First-principles data

According to revPBE, TiMoCu₂ (Pmmm) has a conventional cell volume (Z = 1) of 56.76 Å³.
At the r2SCAN+rVV10 level, SnAsTe₃ (R3m) shows a conventional cell volume (hexagonal axes, Z = 3) of 447.8 Å³.
According to DFT (PBEsol), Mg₂PtAuGa (C2/c) has a unit cell volume of 359.3 Å³ and a number of formula units Z of 4.
At the MACE-MPA-0 (machine-learned potential) level, MgCdZn2O4 (Pmm2) shows a unit cell volume of 106.7 Å³ and a number of formula units Z of 1.